Pt₃CuAl₄ (Pmmm) was studied in PBEsol, where its volume of the unit cell (Z = 1) equals 112.3 Å³ and its volume per atom equals 14.04 Å³.

Within PBEsol, Ti₂TaNbCo₈ (R3m) is found to have a volume of the unit cell (hexagonal axes) of 433.2 Å³ and a number of formula units Z of 3.

Within LDA, NbI5 (P-1) is found to have a volume of the unit cell of 416.3 Å³, a number of formula units Z of 2 and a volume per atom of 34.69 Å³.

cubic ZrO2 (Fm-3m) was studied in rVV10+U, where its volume of the unit cell (Z = 4) equals 135.9 Å³ and its volume per atom equals 11.33 Å³.

Na3LiGa4C4 (P-6m2) was studied in HSE06, where its volume of the unit cell (12 atoms) equals 177.4 Å³.

Dy₃Tl₂ (P4/mbm) was studied in PBE, where its volume of the unit cell (10 atoms) equals 291.8 Å³ and its volume per atom equals 29.18 Å³.

KNa₂ZnH₅ (Immm) was studied in r²SCAN+D3(BJ)-ATM, where its volume of the unit cell (18 atoms) equals 226.6 Å³ and its volume per atom equals 12.59 Å³.

Within LDA, HfZr4TaN6 (P3m1) is found to have a volume of the unit cell of 135.3 Å³ and a number of formula units Z of 1.

HfTiN (Cmmm) was studied in PBEsol, where its volume of the unit cell equals 162.4 Å³, its number of atoms in the cell equals 12 and its volume per atom equals 13.54 Å³.

Mn₂Mo (I4/mmm) was studied in PBEsol, where its volume of the unit cell (Z = 2) equals 74.12 Å³ and its volume per atom equals 12.35 Å³.

Within PET-OMat-S (machine-learned potential), Pd₃Mg₃Al₂ (Pmm2) is found to have a volume of the unit cell of 132.1 Å³, a number of formula units Z of 1 and a volume per atom of 16.51 Å³.

MgBeB4C4 (Cm) was studied in r²SCANh, where its volume of the unit cell (Z = 2) equals 172.4 Å³.

Within r²SCAN+U, MgMn₃CrO₈ (C2/m) is found to have a volume of the unit cell of 277.4 Å³ and a number of formula units Z of 2.

In₄BAs₃Sb₂ (Cm) was studied in PET-MAD-S 1.6 (machine-learned potential), where its volume of the unit cell (Z = 2) equals 542.6 Å³.

Te (tellurium) (Pm3̄m) was studied in PET-OMAD-S (machine-learned potential), where its volume of the unit cell (1 atom) equals 31.12 Å³.

Within r2SCAN, BiSbO₃ (Pna2₁) is found to have a volume of the unit cell of 354.6 Å³ and a number of atoms in the cell of 20.